Simulation summary

Task: estimate the MACE-MPA-0 (machine-learned potential) result for rhombohedral BiMg2Br (R-3m).
Answer: volume of the conventional unit cell (hexagonal axes) 334.2 Å³ and number of atoms in the cell 12

Q: What does PBEsol give for orthorhombic TiHf2N3 (Immm)?
A: The volume of the conventional unit cell (Z = 2) is 129.5 Å³ and the volume per atom is 10.79 Å³.

Task: estimate the TM result for K3Rb2AuO2Te (P-4m2).
Answer: volume of the conventional unit cell 279.6 Å³ and number of formula units Z 1

Q: What does PBEsol give for SbBP2 (P-4m2)?
A: The volume of the conventional unit cell is 70.61 Å³, the number of atoms in the cell is 4 and the volume per atom is 17.65 Å³.

Q: What does AM05 give for FePt3 (P4/mmm)?
A: The volume of the conventional unit cell is 56.80 Å³ and the number of formula units Z is 1.

Q: What does PET-OMat-S (machine-learned potential) give for orthorhombic Ir2RbCs3Cl2Br10 (Pmm2)?
A: The volume of the conventional unit cell is 640.5 Å³, the number of formula units Z is 1 and the volume per atom is 35.58 Å³.

Q: What does SevenNet-0 (machine-learned potential) give for orthorhombic hafnium germanate (HfGeO4) (Cmmm)?
A: The volume of the conventional unit cell is 134.4 Å³ and the number of formula units Z is 2.

Q: What does PET-MAD-S 1.6 (machine-learned potential) give for orthorhombic Mg2Pb3Se2Te3 (Imm2)?
A: The volume of the conventional unit cell (20 atoms) is 590.7 Å³ and the volume per atom is 29.54 Å³.

Task: estimate the MACE-MPA-0 (machine-learned potential) result for orthorhombic CuAgIr4 (Amm2).
Answer: volume of the conventional unit cell (12 atoms) 175.0 Å³ and volume per atom 14.58 Å³

Q: What does HSE06 give for 4H-gallium(III) nitride?
A: The volume of the conventional unit cell is 90.96 Å³ and the number of formula units Z is 4.

Q: What does HSE06 give for Ti3Ge5As (C2)?
A: The volume of the conventional unit cell (Z = 2) is 280.3 Å³.

Task: estimate the PBE result for β-iron monoboride.
Answer: volume of the conventional unit cell 63.68 Å³, number of atoms in the cell 8 and volume per atom 7.960 Å³

Q: What does r2SCAN give for MgAg6Al3 (P21/m)?
A: The volume of the conventional unit cell (20 atoms) is 333.6 Å³.

Task: estimate the HSE06 result for tetragonal AuCuLa10 (I4/mmm).
Answer: volume of the conventional unit cell 827.6 Å³ and number of formula units Z 2

Task: estimate the PBEsol result for Nb7Rh6 (R-3m).
Answer: volume of the conventional unit cell (hexagonal axes, 39 atoms) 616.7 Å³ and volume per atom 15.81 Å³

Task: estimate the PBE result for tetragonal PbHfSr2O6 (P4/mmm).
Answer: volume of the conventional unit cell 149.1 Å³ and number of formula units Z 1